- Ti3ZnN (Cmcm): r2SCAN bulk modulus 160 GPa
- NdFe2Si2 (I4/mmm): r2SCAN real part of the dielectric function at 633 nm 2.1, imaginary part of the relative permittivity at 633 nm 14
- SrCo2Si (R-3m): r2SCAN (remark: metallic, and in good metals electrons carry most of the heat) bulk-to-shear modulus ratio 2.30, speed of sound (longitudinal) 5.19 km s⁻¹, shear sound velocity 2.73 km s⁻¹, Debye sound velocity vD 3.05 km s⁻¹, θ_Debye 338 K, lower limit of lattice thermal conductivity 0.82 W m⁻¹ K⁻¹
- zinc-blende magnesium telluride, Zn atom occupying a Mg lattice site, at the defect's most favorable μ limit: r2SCAN+rVV10 with HSE06 band edges E_form at the VBM (q = +2) 0.66 eV, E_form at the VBM (q = +1) 0.10 eV, E_form at the VBM (q = 0) 0.15 eV, E_form at the VBM (q = -1) 3.97 eV, E_form at the VBM (q = -2) 6.95 eV
- RhIrGe2 (Pmc21, #26), superlattice, 1/1 stacking: HSE06 (remark: doubtful: it relaxed to a cell whose proportions differ from the given one's by over 8%) average volume per atom 14.9 Å3/atom
- Pt3Cu2Al (Cmmm): PBEsol ΔEf -0.53 eV atom⁻¹
- ordered SnS0.25Se0.5Te0.25 (R3m, #160): HSE06 calculated Eg^dir 0.338 eV, hole effective mass (harmonic mean over directions) 0.186 mₑ
- 2H-molybdenum disulfide, complex formed by a C atom occupying a S lattice site and a Cl atom occupying a S lattice site: HSE06 association energy (positive means attraction) for C(S)⁰ + Cl(S)⁺ ⇌ (C(S)-Cl(S))⁺ 0.10 eV, association energy (positive means attraction) for C(S)⁻ + Cl(S)⁺ ⇌ (C(S)-Cl(S))⁰ 0.66 eV, association energy (positive means attraction) for C(S)⁻ + Cl(S)⁰ ⇌ (C(S)-Cl(S))⁻ 0.83 eV